Crystal, Space group, Case, Functional, Remark, Result
YSc₂Ni₃(110) slab, P4/mmm, d_slab = 6.8 Å, DFT-HSE06, doubtful, density of states within about 0.2 eV of the Fermi level 0.593 states/eV per atom
NiIrZn, I4mm, -, DFT-r2SCAN, -, unscreened plasma energy of free electrons 4.62 eV; least unscreened plasma energy over polarisations 2.29 eV; lowest plasmon 16.20 eV; plasmonic quality −ε1/ε2 at 633 nm 0.25; sunlight absorbed by an opaque piece 32 %; daylight through a 10 nm film 14 %
Sc2VTe4, Cm, -, r2SCAN+rVV10, -, mean phonon frequency 141 cm-1; Debye temperature of the mean phonon frequency 270 K; widest phonon gap 26 cm-1; zero point energy 26.2 meV/atom; isochoric specific heat at 298 K 0.256 J/(g K)
ordered In₀.₂₅Al₀.₇₅P₀.₇₅As₀.₂₅, Pmm2, 3 GPa, DFT-r2SCAN, -, lowest optical phonon at the zone centre (negative if imaginary) 73.65 cm⁻¹; mean electronic relative permittivity 7.956; long-wavelength refractive index (mean over directions) 2.821
CrOCl, Pmmn, -, DFT (LDA), -, elastic constant C33 34.8 GPa; elastic constant C44 13.2 GPa; elastic constant C66 37.0 GPa
Ag₂Zn₈Al, C2/m, -, DFT-r2SCAN, -, colour CIELAB (L*) 93; colour CIELAB (a*) 1; colour CIELAB (b*) 4; colour CIELAB (C*) 4
AgRuTeO₆, P3̄1c, -, DFT-r2SCAN, -, Curie Weiss temperature -268 K
MgIn₂ZrN₄, Pmm2, -, BLYP, -, hole mass (harmonic mean over directions) 0.794 m_e
Y5Bi4Te, Immm, -, r2SCAN+rVV10, -, unscreened plasma energy of free electrons 3.10 eV; least unscreened plasma energy over polarisations 3.00 eV; lowest plasmon 0.79 eV; width of clear window above plasmon 0.00 eV; sunlight absorbed by an opaque piece 61 %; daylight through a 10 nm film 33 %
CaVNiP₂, I4̄m2, -, DFT-r2SCAN, -, field gradient Vzz (Ca) -1.00 ×10²¹ V/m²; field gradient's asymmetry (Ca) 0.00; quadrupole coupling size (Ca) 0.982 MHz; highest NQR line (Ca) 0.210 MHz; field gradient Vzz (V) 2.43 ×10²¹ V/m²; field gradient's asymmetry (V) 0.00
CdHgSTe, P3m1, "+1.5% biaxial strain in the (11-20) plane, other dimensions held", DFT-r2SCAN, -, lowest optical phonon at the zone centre (negative if imaginary) 27.88 cm⁻¹
Cs₃Ca₂PaO₆, C2/m, -, DFT-HSE06, -, calculated band gap 4.2 eV
NiTi₃S₆(112̄6) slab, R3̄, -, DFT-r2SCAN, -, surface energy 0.4 J/m²
CuGePS, R3m, -, DFT-r2SCAN, without scattering by electrons, lattice thermal conductivity along a at 300 K by the Boltzmann equation in r2SCAN 19.55 W/(m K); lattice thermal conductivity along b at 300 K by the Boltzmann equation in r2SCAN 19.55 W/(m K); lattice thermal conductivity along c at 300 K by the Boltzmann equation in r2SCAN 17.11 W/(m K); mean lattice thermal conductivity with one isotope of each element at 300 K by the Boltzmann equation in r2SCAN 19.37 W/(m K); lattice thermal conductivity in its best direction at 300 K by the Boltzmann equation in r2SCAN 19.55 W/(m K)
YPd, Cmcm, +2.4% uniaxial deformation along [010], HSE03, -, lowest optical phonon at the zone centre (negative if imaginary) 89.08 cm⁻¹
ordered Zr₀.₅Ti₀.₅Fe, P4/mmm, -, DFT-r2SCAN, -, interband ε2 (0.5 eV) 40; interband ε2 (0.75 eV) 20; interband ε2 (1 eV) 21; interband ε2 (1.25 eV) 20; interband ε2 (1.5 eV) 20; interband ε2 (2 eV) 18